Calculated properties

r²SCAN gives AgBi2O4 in P4/ncc a vibrational contribution to the free energy at 50 K of 48 meV per atom, a vibrational contribution to the free energy at 100 K of 44 meV per atom, a vibrational contribution to the free energy at 200 K of 28 meV per atom, a vibrational contribution to the free energy at 298 K of 4 meV per atom, a vibrational contribution to the free energy at 600 K of -112 meV per atom and a vibrational contribution to the free energy at 1000 K of -322 meV per atom. r2SCAN+rVV10 gives vacancy-ordered double perovskite Cs2PtI6 a vibrational contribution to the free energy at 50 K of 12 meV per atom, a vibrational contribution to the free energy at 100 K of 1 meV per atom, a vibrational contribution to the free energy at 200 K of -37 meV per atom, a vibrational contribution to the free energy at 298 K of -86 meV per atom, a vibrational contribution to the free energy at 600 K of -283 meV per atom and a vibrational contribution to the free energy at 1000 K of -605 meV per atom. r²SCAN gives K2O2 in Cmce a vibrational contribution to the free energy at 50 K of 43 meV per atom, a vibrational contribution to the free energy at 100 K of 40 meV per atom, a vibrational contribution to the free energy at 200 K of 25 meV per atom, a vibrational contribution to the free energy at 298 K of -1 meV per atom, a vibrational contribution to the free energy at 600 K of -120 meV per atom and a vibrational contribution to the free energy at 1000 K of -335 meV per atom. r2SCAN+U predicts that CrF3 in R-3c has a vibrational contribution to the free energy at 50 K of 63 meV per atom, a vibrational contribution to the free energy at 100 K of 61 meV per atom, a vibrational contribution to the free energy at 200 K of 53 meV per atom, a vibrational contribution to the free energy at 298 K of 37 meV per atom, a vibrational contribution to the free energy at 600 K of -49 meV per atom and a vibrational contribution to the free energy at 1000 K of -219 meV per atom. r²SCAN predicts that antiperovskite Mg3BiN has a vibrational contribution to the free energy at 50 K of 44 meV per atom, a vibrational contribution to the free energy at 100 K of 42 meV per atom, a vibrational contribution to the free energy at 200 K of 28 meV per atom, a vibrational contribution to the free energy at 298 K of 5 meV per atom, a vibrational contribution to the free energy at 600 K of -107 meV per atom and a vibrational contribution to the free energy at 1000 K of -313 meV per atom. r²SCAN predicts that Ag2Ga2Se3S in C2 has a vibrational contribution to the free energy at 50 K of 27 meV per atom, a vibrational contribution to the free energy at 100 K of 20 meV per atom, a vibrational contribution to the free energy at 200 K of -4 meV per atom, a vibrational contribution to the free energy at 298 K of -40 meV per atom, a vibrational contribution to the free energy at 600 K of -193 meV per atom and a vibrational contribution to the free energy at 1000 K of -454 meV per atom. r²SCAN gives Yb2O2S in P-3m1 a vibrational contribution to the free energy at 50 K of 49 meV per atom, a vibrational contribution to the free energy at 100 K of 47 meV per atom, a vibrational contribution to the free energy at 200 K of 34 meV per atom, a vibrational contribution to the free energy at 298 K of 12 meV per atom, a vibrational contribution to the free energy at 600 K of -94 meV per atom and a vibrational contribution to the free energy at 1000 K of -292 meV per atom. r²SCAN gives beta-MoB in Cmcm a vibrational contribution to the free energy at 50 K of 72 meV per atom, a vibrational contribution to the free energy at 100 K of 72 meV per atom, a vibrational contribution to the free energy at 200 K of 65 meV per atom, a vibrational contribution to the free energy at 298 K of 51 meV per atom, a vibrational contribution to the free energy at 600 K of -26 meV per atom and a vibrational contribution to the free energy at 1000 K of -182 meV per atom. r²SCAN gives Ga2AlN3 in Imm2 a vibrational contribution to the free energy at 50 K of 85 meV per atom, a vibrational contribution to the free energy at 100 K of 84 meV per atom, a vibrational contribution to the free energy at 200 K of 79 meV per atom, a vibrational contribution to the free energy at 298 K of 68 meV per atom, a vibrational contribution to the free energy at 600 K of 1 meV per atom and a vibrational contribution to the free energy at 1000 K of -140 meV per atom. r²SCAN predicts that YZnSbO in P4/nmm has a vibrational contribution to the free energy at 50 K of 35 meV per atom, a vibrational contribution to the free energy at 100 K of 31 meV per atom, a vibrational contribution to the free energy at 200 K of 11 meV per atom, a vibrational contribution to the free energy at 298 K of -19 meV per atom, a vibrational contribution to the free energy at 600 K of -153 meV per atom and a vibrational contribution to the free energy at 1000 K of -389 meV per atom. r²SCAN predicts that HfCr2 in Fd-3m has a vibrational contribution to the free energy at 50 K of 33 meV per atom, a vibrational contribution to the free energy at 100 K of 30 meV per atom, a vibrational contribution to the free energy at 200 K of 14 meV per atom, a vibrational contribution to the free energy at 298 K of -14 meV per atom, a vibrational contribution to the free energy at 600 K of -140 meV per atom and a vibrational contribution to the free energy at 1000 K of -367 meV per atom. r²SCAN gives Bi4Ta2O11 in P-1 a vibrational contribution to the free energy at 50 K of 54 meV per atom, a vibrational contribution to the free energy at 100 K of 51 meV per atom, a vibrational contribution to the free energy at 200 K of 37 meV per atom, a vibrational contribution to the free energy at 298 K of 14 meV per atom, a vibrational contribution to the free energy at 600 K of -94 meV per atom and a vibrational contribution to the free energy at 1000 K of -293 meV per atom. r2SCAN+rVV10 predicts that Nb2PdSe2S4 in C2/m has a vibrational contribution to the free energy at 50 K of 40 meV per atom, a vibrational contribution to the free energy at 100 K of 38 meV per atom, a vibrational contribution to the free energy at 200 K of 23 meV per atom, a vibrational contribution to the free energy at 298 K of -2 meV per atom, a vibrational contribution to the free energy at 600 K of -118 meV per atom and a vibrational contribution to the free energy at 1000 K of -332 meV per atom. r2SCAN+U predicts that Mg2NiF6 in P4_2/mnm has a vibrational contribution to the free energy at 50 K of 58 meV per atom, a vibrational contribution to the free energy at 100 K of 57 meV per atom, a vibrational contribution to the free energy at 200 K of 49 meV per atom, a vibrational contribution to the free energy at 298 K of 33 meV per atom, a vibrational contribution to the free energy at 600 K of -56 meV per atom and a vibrational contribution to the free energy at 1000 K of -229 meV per atom. r²SCAN gives Hf3Zn3N in Fd-3m a vibrational contribution to the free energy at 50 K of 35 meV per atom, a vibrational contribution to the free energy at 100 K of 32 meV per atom, a vibrational contribution to the free energy at 200 K of 13 meV per atom, a vibrational contribution to the free energy at 298 K of -15 meV per atom, a vibrational contribution to the free energy at 600 K of -146 meV per atom and a vibrational contribution to the free energy at 1000 K of -377 meV per atom. r²SCAN predicts that TcO2 in P2_1/c has a vibrational contribution to the free energy at 50 K of 76 meV per atom, a vibrational contribution to the free energy at 100 K of 75 meV per atom, a vibrational contribution to the free energy at 200 K of 69 meV per atom, a vibrational contribution to the free energy at 298 K of 56 meV per atom, a vibrational contribution to the free energy at 600 K of -17 meV per atom and a vibrational contribution to the free energy at 1000 K of -169 meV per atom. r²SCAN predicts that SrGe2F6 in C2/c has a vibrational contribution to the free energy at 50 K of 41 meV per atom, a vibrational contribution to the free energy at 100 K of 36 meV per atom, a vibrational contribution to the free energy at 200 K of 17 meV per atom, a vibrational contribution to the free energy at 298 K of -11 meV per atom, a vibrational contribution to the free energy at 600 K of -140 meV per atom and a vibrational contribution to the free energy at 1000 K of -368 meV per atom. r²SCAN predicts that Li2VO2(PO4) in Pna2_1 has a vibrational contribution to the free energy at 50 K of 87 meV per atom, a vibrational contribution to the free energy at 100 K of 86 meV per atom, a vibrational contribution to the free energy at 200 K of 79 meV per atom, a vibrational contribution to the free energy at 298 K of 67 meV per atom, a vibrational contribution to the free energy at 600 K of -5 meV per atom and a vibrational contribution to the free energy at 1000 K of -152 meV per atom. r2SCAN+U gives Ba3Cr2MoO9 in P6_3/mmc a vibrational contribution to the free energy at 50 K of 61 meV per atom, a vibrational contribution to the free energy at 100 K of 60 meV per atom, a vibrational contribution to the free energy at 200 K of 50 meV per atom, a vibrational contribution to the free energy at 298 K of 32 meV per atom, a vibrational contribution to the free energy at 600 K of -60 meV per atom and a vibrational contribution to the free energy at 1000 K of -237 meV per atom. r²SCAN gives PdPtF6 in P2_1/c a vibrational contribution to the free energy at 50 K of 54 meV per atom, a vibrational contribution to the free energy at 100 K of 51 meV per atom, a vibrational contribution to the free energy at 200 K of 38 meV per atom, a vibrational contribution to the free energy at 298 K of 17 meV per atom, a vibrational contribution to the free energy at 600 K of -87 meV per atom and a vibrational contribution to the free energy at 1000 K of -282 meV per atom. r²SCAN gives Mn2GeS4 in Pnma a vibrational contribution to the free energy at 50 K of 38 meV per atom, a vibrational contribution to the free energy at 100 K of 35 meV per atom, a vibrational contribution to the free energy at 200 K of 19 meV per atom, a vibrational contribution to the free energy at 298 K of -7 meV per atom, a vibrational contribution to the free energy at 600 K of -129 meV per atom and a vibrational contribution to the free energy at 1000 K of -350 meV per atom. r2SCAN+rVV10 gives α-Mg3Bi2 a vibrational contribution to the free energy at 50 K of 24 meV per atom, a vibrational contribution to the free energy at 100 K of 17 meV per atom, a vibrational contribution to the free energy at 200 K of -9 meV per atom, a vibrational contribution to the free energy at 298 K of -46 meV per atom, a vibrational contribution to the free energy at 600 K of -204 meV per atom and a vibrational contribution to the free energy at 1000 K of -473 meV per atom. r2SCAN+U predicts that LaCrIrO6 in P-31c has a vibrational contribution to the free energy at 50 K of 66 meV per atom, a vibrational contribution to the free energy at 100 K of 64 meV per atom, a vibrational contribution to the free energy at 200 K of 54 meV per atom, a vibrational contribution to the free energy at 298 K of 37 meV per atom, a vibrational contribution to the free energy at 600 K of -52 meV per atom and a vibrational contribution to the free energy at 1000 K of -225 meV per atom. r2SCAN+rVV10 predicts that ZnIn4P4S in R3m has a vibrational contribution to the free energy at 50 K of 37 meV per atom, a vibrational contribution to the free energy at 100 K of 33 meV per atom, a vibrational contribution to the free energy at 200 K of 15 meV per atom, a vibrational contribution to the free energy at 298 K of -13 meV per atom, a vibrational contribution to the free energy at 600 K of -142 meV per atom and a vibrational contribution to the free energy at 1000 K of -370 meV per atom.